crystal	symmetry	method	result
AlGaInP3	P3m1	DFT-PBE	volume of the unit cell 135.8 Å³; number of formula units Z 1
K4Li4Se3Te	Pm	DFT-r2SCAN	unit cell volume 305.0 Å³; number of formula units Z 1